First-principles data

layered perovskite SRO214 by rVV10 → volume of the conventional unit cell (14 atoms) 197.0 Å³
SrSmFeO4 in I4mm, no. 107 by HSE06 → cell volume V (Z = 2) 181.7 Å³, volume per atom 12.98 Å³
HgTe3 in Im-3m by r2SCAN+rVV10 → cell volume V 237.9 Å³, number of atoms in the cell 8
CaLi2In in Fm-3m by r2SCAN-L → unit cell volume (Z = 4) 347.7 Å³
AlRh in C2/m, no. 12 by PBE → volume of the conventional unit cell 112.7 Å³, number of formula units Z 4
TaW5As6 in Amm2, no. 38 by r²SCAN → unit-cell volume (Z = 2) 385.5 Å³, volume per atom 16.06 Å³
YTl3 in P63/mmc by r²SCAN → cell volume 213.6 Å³, number of formula units Z 2
chromium diboride (CrB2) in P6_3/mmc, no. 194 by PBEsol → conventional cell volume 91.98 Å³, number of atoms in the cell 12
La2Cd4Zn2GaSn in C222, no. 21 by HSE06 → unit cell volume (Z = 2) 480.2 Å³, volume per atom 24.01 Å³
Co4Cu in I4/m, no. 87 by SevenNet-l3i5 (machine-learned potential) → volume of the conventional unit cell (Z = 2) 110.0 Å³
La17ScZn18Si18 in P-6m2, no. 187 by r²SCAN → unit cell volume (54 atoms) 1205 Å³
Ag3BiSe4 in P-43m, no. 215 by PBEsol → volume of the conventional unit cell (Z = 1) 218.7 Å³, volume per atom 27.34 Å³
C6H4O4S2 in P1, no. 1 by r2SCAN+D4 → unit cell volume (Z = 1) 209.6 Å³
ScAlN2 in P4/mmm, no. 123 by PET-OMAD-S (machine-learned potential) → unit cell volume 39.66 Å³, number of formula units Z 1
HfTe in I4_1md, no. 109 by mBEEF → unit cell volume 180.7 Å³, number of atoms in the cell 8
HfTi2O6 in C2/m by r²SCAN → cell volume 443.5 Å³, number of atoms in the cell 36
Y2SiGeO7 in Cm, no. 8 by PBEsol → unit cell volume 296.3 Å³, number of formula units Z 2
Ge5SiN8 in R-3m, no. 166 by MACE-MPA-0 (machine-learned potential) → conventional cell volume (hexagonal axes) 415.6 Å³, number of formula units Z 3
indium(III) nitride (InN) in P-6m2, no. 187 by PBE+D3(BJ) → unit cell volume 63.33 Å³, number of atoms in the cell 4
W2Pt3Pd in Pmm2, no. 25 by EAM (force field) → volume of the unit cell 96.59 Å³, number of atoms in the cell 6
Ag2ZrBr6 in R-3, no. 148 by r2SCAN+rVV10 → cell volume V (hexagonal axes) 764.4 Å³, number of formula units Z 3, volume per atom 28.31 Å³
Cu2ZnBr4 in I-42m, no. 121 by BLYP → unit cell volume (14 atoms) 406.5 Å³, volume per atom 29.04 Å³
BaSn4 in P6/mmm, no. 191 by r²SCAN → conventional cell volume (15 atoms) 473.4 Å³
TiMoN2F4 in Amm2, no. 38 by PET-MAD-S 1.6+D3(BJ) (machine-learned potential) → volume of the conventional unit cell 232.1 Å³, number of atoms in the cell 16